EuF2 (Fm-3m) by B3LYP -> ωTO(Γ) 175 cm-1; vs measured: zone-centre TO phonon 194 cm⁻¹ (fluorite, infrared-active F1u mode)
BiCu3S3 (P212121) by r²SCAN+D3 (remark: the highest polar mode's) -> ωTO(Γ) 358 cm-1
N5Ta3 (Cmcm) by r²SCAN (remark: the highest polar mode's) -> ωTO(Γ) 859 cm-1